Within r²SCAN, YWN3 (space group C2/c) is found to have a magnetic moment per formula unit of 0.00 μB.
ScPtSi (space group Pnma) was studied in r²SCAN+rVV10, where its magnetic moment per formula unit equals 0.00 μB.
Within GGA-PBE, LiNbO3-type FeScO3 is found to have a magnetic moment per formula unit of 0.00 μB.
Within r²SCAN+rVV10, wurtzite BeTe (space group P63mc) is found to have a magnetic moment per formula unit of 0.00 μB.